DFT results

HSE06+D3 predicts that α-SeO2 (window: 700 1400) has a HSE06 frequency of the most intense Raman mode in the 700–1400 cm⁻¹ range of 907 1/cm, a HSE06 Raman efficiency of the most intense line between 700 and 1400 cm⁻¹ of 532.6 10⁻⁹ per cm and steradian, a HSE06-calculated total Raman efficiency S_tot in the 700–1400 cm⁻¹ window without LO lines of 697.3 10⁻⁹ per cm and steradian, a HSE06 peak area of the strongest Raman mode in the 700–1400 cm⁻¹ region, normalized to the area of the entire spectrum of 26 % and an ω_max(Γ) in HSE06 without LO-TO splitting of 973 1/cm.